compound & symmetry & case & functional & remark & result & experimental value \\
\hline
monoclinic SbPO₄ (010) surface & P2₁/m, monoclinic & terminated by O over SbPO₂ & r2SCAN+rVV10 & - & outward relaxation of surface O atoms relative to the slab center -0.01 Å & - \\
trigonal ordered In₀.₅Al₀.₅F₃ & P3̄1c, trigonal & - & r2SCAN meta-GGA & - & unsigned quadrupole coupling constant (QCC) of Al 0.630 MHz; highest-frequency Al NQR line 0.189 MHz; principal component of the electric field gradient at the fluorine site 11.6 ×10²¹ V/m²; asymmetry parameter η of the F EFG tensor 0.28 & - \\
tetragonal Ni₃W & I4/mmm, tetragonal & - & HSE06 hybrid DFT & - & density of states within about 0.2 eV of the Fermi energy 0.512 states/eV per atom; average electron speed at the Fermi level 4.134 10⁵ m/s & - \\
orthorhombic CoSrSi₂ & Cmcm, orthorhombic & - & r2SCAN meta-GGA & - & cell volume per atom 18 Å^3/atom & - \\
monoclinic Ag₃P₁₁ & Cm, monoclinic & v_Ag center, site 2a at 0 0 0, in the growth that favours it most & r2SCAN with HSE06 band edges & From another starting structure this defect rearranged the whole cell, so a lower form exists, its energies are upper limits, and its levels may be wrong & formation energy (E_F = E_g/2) 0.27 eV & - \\
monoclinic Pt₅Pd₅Cr₂ & C2/m, monoclinic & - & r2SCAN meta-GGA & - & avg. Bader charge (Cr) 1.15 e; avg. Bader charge (Pd) -0.06 e; avg. Bader charge (Pt) -0.40 e & - \\
cubic Na₃OCl (110) surface & Pm3̄m, cubic & terminated by half a plane of Na over NaOCl & r2SCAN meta-GGA & - & γ_surf 0.5 J/m2 & - \\
MnNi2ZnN & P4/mmm & - & r2SCAN meta-GGA & metallic, and in good metals electrons carry most of the heat & Pugh ratio (K/G) 2.41; longitudinal wave velocity 6.09 km s⁻¹; shear-wave speed c_s 3.14 km s⁻¹; mean sound speed 3.52 km s⁻¹; characteristic Debye temperature Θ 472 K; minimum lattice thermal conductivity κ_min 1.4 W/mK & - \\
cubic K₂NiFeC₆N₆ & Fm3̄m, cubic & - & r2SCAN meta-GGA & has imaginary modes & largest imaginary phonon frequency -71 1/cm; phonon cutoff frequency 2207 1/cm & - \\
CsCl-type ErMg(110) on a tetragonal Cu₂ZnGeS₄(110) substrate, lattice match 2 & - & - & r2SCAN+rVV10 & - & shortest distance across the interface 2.39 Å; interface dipole Δ -1.19 eV & - \\
monoclinic Sr₆TeSe₂S₃ & C2/m, monoclinic & holes in the valence band & r2SCAN + SOC & - & (PF/τ)_max (300 K) 4.5 ×10¹⁰ W/(m K² s); (PF/τ)_max (600 K) 10 ×10¹⁰ W/(m K² s); (PF/τ)_max (900 K) 15 ×10¹⁰ W/(m K² s) & - \\
Ti3V2Sb(PO4)6 & R3 & - & r2SCAN+U shifted to the HSE06 gap & - & calculated absorption onset energy minus bandgap 0.02 eV; E_onset (direct absorption, α = 10/μm) 1.73 eV; linear absorption coefficient (direct transitions, 589 nm) 3.9 per μm; ideal PCE at 0.5 μm absorber thickness (direct transitions only) 21.0 % & - \\
monoclinic PdEuKO₃ & C2/m, monoclinic & - & r2SCAN meta-GGA & - & avg. Bader charge (K) 0.82 e; avg. Bader charge (Eu) 1.99 e; avg. Bader charge (Pd) 0.79 e; avg. Bader charge (O) -1.20 e & - \\
La3Al2VO9 & C2/m & - & r2SCAN+U shifted to the HSE06 gap & - & calculated absorption onset energy minus bandgap 1.03 eV; E_onset (direct absorption, α = 10/μm) 4.25 eV; linear absorption coefficient (direct transitions, 589 nm) 0.00 per μm; ideal PCE at 0.5 μm absorber thickness (direct transitions only) 0.9 % & - \\
trigonal TaBaAsO₆ & P312, trigonal & - & r2SCAN meta-GGA & - & peak electromechanical coupling k² of the shear thickness mode 0.8 %; maximum clamped-film piezoelectric constant e_31,f 0.33 C/m²; energy harvesting figure of merit in the optimum orientation 0.84 GPa & - \\
orthorhombic Ba₃Li₄Sb₄ & Immm, orthorhombic & - & HSE06 + SOC & - & thermoelectric power of the undoped crystal at room temperature with density-of-states scattering 30 μV K⁻¹; thermoelectric power of the undoped crystal at 600 K with density-of-states scattering -26 μV K⁻¹; thermoelectric power of the undoped crystal at 900 K with density-of-states scattering -55 μV K⁻¹ & - \\
cubic CaTiO3 & Pm-3m & - & SCAN & - & formation enthalpy -3.4 eV atom⁻¹ & CaTiO3 (β): formation enthalpy = -1660.6 kJ/mol (298 K) \\
tetragonal SnHgAs₂ (100) surface & I4̄2d, tetragonal & - & r2SCAN+rVV10 & perhaps lowered by a distortion & γ_surf 0.6 J/m2 & - \\
tetragonal Sc₂AsSe & P4/mmm, tetragonal & - & r2SCAN meta-GGA & - & net spin moment 0.0 μB per atom & - \\
orthorhombic HfCuTlS₃ & Cmcm, orthorhombic & - & r2SCAN meta-GGA & - & ∂E_g/∂p 2.6 meV/GPa; calculated band gap volume deformation potential -0.12 eV; calculated derivative of the smallest direct gap with respect to ln V -0.07 eV; K 44.4 GPa & - \\
orthorhombic Ga₉Ag₂Mg₃ & Immm, orthorhombic & - & r2SCAN meta-GGA & - & CIELAB lightness L* 88; CIELAB a* 0.00; b* (CIELAB color) -1; CIE 1976 a,b chroma 1 & - \\
cubic KHgF₃(100) on a NaCl-type NaI(100) substrate & - & - & r2SCAN+rVV10 & - & ideal work of separation 0.91 J/m2; shortest distance across the interface 2.27 Å; interface dipole Δ -1.19 eV & - \\
orthorhombic GaIn₂Au₃ & Cmcm, orthorhombic & - & r2SCAN meta-GGA & - & mean Au Bader volume 23.6 Å^3; mean In Bader volume 19.6 Å^3; mean Ga Bader volume 14.7 Å^3 & - \\
trigonal V₅K₃O₁₄ & P31m, trigonal & holes in the valence band & HSE06 + SOC & - & Seebeck coefficient at 600 K and a carrier concentration of 1e+18 cm⁻³ 809 μV K⁻¹; Seebeck coefficient at 600 K and a carrier concentration of 1e+19 cm⁻³ 610 μV K⁻¹; Seebeck coefficient at 600 K and a carrier concentration of 1e+20 cm⁻³ 412 μV K⁻¹; Seebeck coefficient at 600 K and a carrier concentration of 1e+21 cm⁻³ 212 μV K⁻¹ & - \\